DFT results

Cd2HfZn3 (P4/mmm, tetragonal) by r2SCAN → lowest zone-center optical phonon frequency (negative if imaginary) 60.43 cm^-1